Computed values

r2SCAN predicts that Ta₄FeRh (P4/mcc) has a Curie transition temperature of 254 K, a mean-field ordering temperature of 454 K, a paramagnetic Curie temperature θp of 454 K and a magnon band width of 493 meV. r2SCAN+U predicts that Eu2ZnCoO2S2 (P3m1) has a Curie transition temperature of 127 K, a mean-field ordering temperature of 249 K, a paramagnetic Curie temperature θp of -106 K, a magnon band width of 53 meV, a magnon stiffness of 31 meV Å² and an exchange stiffness parameter of 0.96 pJ/m. r2SCAN+U gives FrRa₂Ni₂F₉ (R3m) a Curie transition temperature of 30 K, a mean-field ordering temperature of 84 K, a paramagnetic Curie temperature θp of -88 K and a magnon band width of 22 meV. r2SCAN predicts that A-site-ordered perovskite CaCu₃Ru₄O₁₂ has a Curie transition temperature of 313 K, a mean-field ordering temperature of 475 K, a paramagnetic Curie temperature θp of 146 K and a magnon band width of 408 meV. r2SCAN predicts that Ti₆Fe₅Ir (Cmmm) has a Curie transition temperature of 607 K, a mean-field ordering temperature of 723 K and a paramagnetic Curie temperature θp of 706 K. r2SCAN+U gives Mn7CrO16 (P2/m) a Curie transition temperature of 53 K, a mean-field ordering temperature of 101 K, a paramagnetic Curie temperature θp of 99 K, a magnon band width of 34 meV, a magnon stiffness of 11 meV Å² and an exchange stiffness parameter of 0.37 pJ/m. r2SCAN+U predicts that KMn₂O(HPO₄)(PO₄) (P2₁/m) has a Curie transition temperature of 65 K, a mean-field ordering temperature of 159 K, a paramagnetic Curie temperature θp of 156 K, a magnon band width of 35 meV, a magnon stiffness of 26 meV Å² and an exchange stiffness parameter of 0.45 pJ/m. r2SCAN+U gives CrTiVO₆ (P4₂nm) a Curie transition temperature of 30 K, a mean-field ordering temperature of 40 K, a paramagnetic Curie temperature θp of 40 K, a magnon band width of 15 meV, a magnon stiffness of 26 meV Å² and an exchange stiffness parameter of 0.35 pJ/m. r2SCAN predicts that Ba₃InTi₂O₉ (P3̄m1) has a Curie transition temperature of 138 K, a mean-field ordering temperature of 210 K, a paramagnetic Curie temperature θp of 210 K and a magnon band width of 547 meV. r2SCAN gives Ba₆Tc₃O₁₄ (P3) a Curie transition temperature of 17 K, a mean-field ordering temperature of 33 K, a paramagnetic Curie temperature θp of 16 K, a magnon band width of 34 meV, a magnon stiffness of 17 meV Å² and an exchange stiffness parameter of 0.08 pJ/m. r2SCAN+U gives MnF₄ (I4₁md) a Curie transition temperature of 14 K, a mean-field ordering temperature of 23 K, a paramagnetic Curie temperature θp of 23 K, a magnon band width of 8.7 meV, a magnon stiffness of 6.2 meV Å² and an exchange stiffness parameter of 0.13 pJ/m. In the lab, MnF4 (amorphous) shows a Curie-Weiss temperature of -10 K (90 to 295 K, magnetic susceptibility).